Calculated properties

compound & space group & system & theory & remark & result \\
\hline
V9Ir & C2/m & - & BEEF-vdW & - & density of states N(E) averaged over approximately EF ± 0.2 eV 1.196 states/eV per atom \\
tetragonal CuPO2 & I-42d & - & HISS & doubtful: it relaxed to a cell whose proportions differ from the given one's by over 8% & density of states N(E) averaged over approximately EF ± 0.2 eV 0.206 states/eV per atom \\
tetragonal NiFePt2Ca4N2 & I4/mmm & (001) biaxial strain, ε = +0.8% & r2SCAN & - & density of states N(E) averaged over approximately EF ± 0.2 eV 0.250 states/eV per atom; spin polarization around the Fermi energy 59.22 %; max. atomic spin moment ms 2.212 μ_B; strain energy 1.158 meV/atom; mean in-plane stress σ∥ (positive = tensile) 1.303 GPa \\
rhombohedral Bi2HfBa & R-3m & (0001) biaxial strain, ε = +2% & LDA (VWN) & - & density of states N(E) averaged over approximately EF ± 0.2 eV 0.258 states/eV per atom; ⟨vF⟩ 5.068 10⁵ m/s \\
orthorhombic YCaC4 & Cmmm & uniaxially strained by +2% along [001] & r2SCAN & - & density of states N(E) averaged over approximately EF ± 0.2 eV 0.148 states/eV per atom; strain energy 2.794 meV/atom; uniaxial stress σ (positive in tension) 2.899 GPa \\
quaternary Heusler SnNiCoMn & - & (001) biaxial strain, ε = -1% & HISS & - & density of states N(E) averaged over approximately EF ± 0.2 eV 0.166 states/eV per atom; spin polarization around the Fermi energy 36.12 %; max. atomic spin moment ms 4.245 μ_B; strain energy 1.209 meV/atom; mean in-plane stress σ∥ (positive = tensile) -1.676 GPa \\
tetragonal Sc2S & P4/nmm & - & MS-PBEl & - & density of states N(E) averaged over approximately EF ± 0.2 eV 0.714 states/eV per atom \\
orthorhombic Mn5Si & Cmmm & - & vdW-DF-cx & - & density of states N(E) averaged over approximately EF ± 0.2 eV 1.223 states/eV per atom; spin polarization around the Fermi energy 41.94 %; max. atomic spin moment ms 2.185 μ_B \\
orthorhombic Ru4TiGe3 & Pmmm & - & SCAN & - & density of states N(E) averaged over approximately EF ± 0.2 eV 0.189 states/eV per atom \\
tetragonal GaCdZr4 & I422 & uniaxial strain ∥ [110]: +2%, transverse dimensions constant & r2SCAN & - & density of states N(E) averaged over approximately EF ± 0.2 eV 1.052 states/eV per atom; strain energy 4.013 meV/atom; uniaxial stress σ (positive in tension) 3.005 GPa \\
tetragonal Al2Cu2PtCoZr2 & P-4m2 & - & HISS & - & density of states N(E) averaged over approximately EF ± 0.2 eV 0.429 states/eV per atom \\
V2Ta3 & R-3m & on the lattice of V2Mo3 & LDA+SOC & - & density of states N(E) averaged over approximately EF ± 0.2 eV 1.302 states/eV per atom \\
tetragonal BiY2O2 & I4/mmm & uniaxially strained by +1.5% along [100] & HSE06 & - & density of states N(E) averaged over approximately EF ± 0.2 eV 0.101 states/eV per atom; uniaxial stress σ (positive in tension) 1.381 GPa \\
trigonal In3Pt2 & P-3m1 & uniaxially strained by -4.5% along [0001] & vdW-DF-cx & - & density of states N(E) averaged over approximately EF ± 0.2 eV 0.242 states/eV per atom; uniaxial stress σ (positive in tension) -8.090 GPa \\
orthorhombic InAu & Pnma & uniaxially strained by +2.4% along [100] & r²SCAN+SOC & - & density of states N(E) averaged over approximately EF ± 0.2 eV 0.308 states/eV per atom; uniaxial stress σ (positive in tension) 0.620 GPa \\
monoclinic ZnAuPd & Cm & (001) biaxial strain, ε = -2.25% & LDA & - & density of states N(E) averaged over approximately EF ± 0.2 eV 0.247 states/eV per atom; strain energy 11.79 meV/atom; mean in-plane stress σ∥ (positive = tensile) -5.970 GPa \\
monoclinic AlAsS2 & P2/c & - & vdW-DF3-opt2 & - & density of states N(E) averaged over approximately EF ± 0.2 eV 0.168 states/eV per atom \\
Rb2NaCaF6 & Fm-3m & - & LDA & doubtful: a missing or small moment may come from starting with too little spin, or none & density of states N(E) averaged over approximately EF ± 0.2 eV 1.981 states/eV per atom \\
TiWSe4 & P2/m & - & vdW-DF-cx & - & density of states N(E) averaged over approximately EF ± 0.2 eV 0.583 states/eV per atom \\
tetragonal Sc2La4O & I4/mmm & - & r2SCAN & - & density of states N(E) averaged over approximately EF ± 0.2 eV 1.419 states/eV per atom \\
trigonal In2CuNi2 (11-20) & P3m1 & film thickness 4.2 Å & PBEsol & - & density of states N(E) averaged over approximately EF ± 0.2 eV 0.690 states/eV per atom \\
tetragonal Al2VHf & P4/mmm & - & GAM & - & density of states N(E) averaged over approximately EF ± 0.2 eV 0.735 states/eV per atom; ⟨vF⟩ 3.431 10⁵ m/s; orientationally averaged unscreened plasma frequency 4.497 eV; ħω_p,ab 4.348 eV; Drude plasma energy ħω_p along the c axis 4.782 eV; mean ρ0 × λ over crystal directions 10.93 10⁻¹⁶ Ω m² \\
hexagonal InNb4B2P (11-20) & P-6m2 & film thickness 4.9 Å & HSE06 & - & density of states N(E) averaged over approximately EF ± 0.2 eV 0.341 states/eV per atom \\
hexagonal Sc2MgN & P6_3/mmc & (0001) biaxial strain, ε = +1.5% & r2SCAN & - & density of states N(E) averaged over approximately EF ± 0.2 eV 0.956 states/eV per atom; strain energy 5.273 meV/atom; mean in-plane stress σ∥ (positive = tensile) 3.227 GPa \\
V5Mo4Rh & P4/mmm & - & HSE12 & - & density of states N(E) averaged over approximately EF ± 0.2 eV 0.414 states/eV per atom \\
CaZr2Ni2 & I4/mmm & on the lattice of CaZr2Ir2 & HSE06 & - & density of states N(E) averaged over approximately EF ± 0.2 eV 0.456 states/eV per atom \\
β-tungsten diphosphide & - & +4.5% [010]/[100] shear strain & r2SCAN & - & density of states N(E) averaged over approximately EF ± 0.2 eV 0.166 states/eV per atom; orientationally averaged unscreened plasma frequency 2.329 eV; mean ρ0 × λ over crystal directions 42.34 10⁻¹⁶ Ω m²; strain energy 12.76 meV/atom; shear stress 6.122 GPa \\
V4Ru4Ir5 & I4/m & (101) surface, 10.5 Å film & HSE06 & - & density of states N(E) averaged over approximately EF ± 0.2 eV 0.609 states/eV per atom \\
trigonal Cu8Ag & P-31m & uniaxially strained by +1% along [1-100] & PBEsol & doubtful: the k-mesh, or the interpolation on it, may be too coarse & density of states N(E) averaged over approximately EF ± 0.2 eV 0.267 states/eV per atom \\
SrMgAl4 & P6/mmm & +2% uniaxial strain along [11-20], other dimensions held & rVV10 & - & density of states N(E) averaged over approximately EF ± 0.2 eV 0.523 states/eV per atom \\
MgPt2Si2 & C2/m & - & r2SCAN & - & density of states N(E) averaged over approximately EF ± 0.2 eV 0.259 states/eV per atom; orientationally averaged unscreened plasma frequency 4.539 eV; mean ρ0 × λ over crystal directions 17.69 10⁻¹⁶ Ω m² \\
tetragonal Ir2TaMg & I4/mmm & - & HSE06 & - & density of states N(E) averaged over approximately EF ± 0.2 eV 0.188 states/eV per atom; ⟨vF⟩ 9.355 10⁵ m/s \\